{"compound": "CrB-type nickel monoboride", "method": "r2SCAN", "unit-cell volume [Å³]": 63.20, "number of formula units Z": 4}
{"compound": "C15 ZrV2", "space_group": "Fd-3m, No. 227", "method": "optB88-vdW", "cell volume V [Å³]": 392.6, "number of atoms in the cell": 24}
{"compound": "Zr2CrZn3", "space_group": "R-3m, No. 166", "method": "MACE-MPA-0 (machine-learned potential)", "cell volume V (hexagonal axes, Z = 3) [Å³]": 298.3, "volume per atom [Å³]": 16.57}
{"compound": "BaPdBiH", "space_group": "P3m1, No. 156", "method": "r2SCAN+rVV10", "volume of the unit cell (Z = 1) [Å³]": 95.80, "volume per atom [Å³]": 23.95}
{"compound": "AgAm2Cl8", "space_group": "C2/m, No. 12", "method": "r2SCAN+rVV10", "cell volume [Å³]": 520.1, "number of atoms in the cell": 22}
{"compound": "wurtzite CdSe", "space_group": "P63mc", "method": "PW91", "unit cell volume [Å³]": 118.1, "number of atoms in the cell": 4}
{"compound": "Nb2AgC", "space_group": "P6_3/mmc, No. 194", "method": "MS-PBEl", "volume of the unit cell (Z = 2) [Å³]": 120.5}
{"compound": "Ca3MgMo4O16", "space_group": "C2, No. 5", "method": "r2SCAN", "unit-cell volume [Å³]": 591.8, "number of formula units Z": 2}
{"compound": "Na3BiS4", "space_group": "I-42m, No. 121", "method": "HSE06", "unit cell volume [Å³]": 478.9, "number of formula units Z": 2}
{"compound": "NbTiMo2", "space_group": "F-43m, No. 216", "method": "LDA", "cell volume V (Z = 4) [Å³]": 247.5}
{"compound": "Cs2AgAu", "space_group": "R-3m, No. 166", "method": "r2SCAN+rVV10", "cell volume (hexagonal axes, 12 atoms) [Å³]": 579.0, "volume per atom [Å³]": 48.25}
{"compound": "La5Tl2", "space_group": "C2/c", "method": "r2SCAN", "volume of the unit cell (28 atoms) [Å³]": 943.3}
{"compound": "ScGaO3", "space_group": "R3c, No. 161", "method": "PBEsol", "unit-cell volume (hexagonal axes) [Å³]": 318.5, "number of formula units Z": 6, "volume per atom [Å³]": 10.62}
{"compound": "Ba2YTaO6 (barium yttrium tantalate)", "space_group": "I4/m, No. 87", "method": "r2SCAN", "cell volume V (20 atoms) [Å³]": 301.8}
{"compound": "TmMn6Sn6", "space_group": "P6/mmm, No. 191", "method": "r2SCAN", "cell volume (Z = 1) [Å³]": 248.6}
{"compound": "GeSi5C6", "space_group": "P3m1, No. 156", "method": "PBEsol", "unit cell volume (12 atoms) [Å³]": 127.2}
{"compound": "BaLa2Co", "space_group": "R-3m, No. 166", "method": "PBEsol", "cell volume (hexagonal axes) [Å³]": 416.7, "number of formula units Z": 3}
{"compound": "InGaAl2Se6", "space_group": "P1", "method": "MACE-MPA-0 (machine-learned potential)", "volume of the unit cell [Å³]": 272.3, "number of formula units Z": 1}
{"compound": "LiMg3", "space_group": "Fm-3m, No. 225", "method": "AM05", "cell volume V [Å³]": 342.0, "number of atoms in the cell": 16}
{"compound": "CuScF4", "space_group": "R-3m", "method": "PBE", "cell volume (hexagonal axes) [Å³]": 221.0, "number of atoms in the cell": 18}
{"compound": "MgMnRhPt", "space_group": "F-43m, No. 216", "method": "r2SCAN", "cell volume V (16 atoms) [Å³]": 234.9}
{"compound": "Sr3Ni2O6", "space_group": "R-3c, No. 167", "method": "PBE+U", "volume of the conventional unit cell (hexagonal axes) [Å³]": 862.0, "number of atoms in the cell": 66}
{"compound": "gamma-VH2", "space_group": "Fm-3m", "method": "MACE-MPA-0 (machine-learned potential)", "unit-cell volume (Z = 4) [Å³]": 74.73}
{"compound": "NbMo", "space_group": "Cmmm, No. 65", "method": "CHGNet 0.3.0 (machine-learned potential)", "cell volume [Å³]": 68.13, "number of formula units Z": 2}